At the HSE06 level, the (011) surface of KCuZrSe3 in Cmcm (ending in Cu over 2 Se, from the bulk band edges) shows a surface ionization potential of 5.26 eV.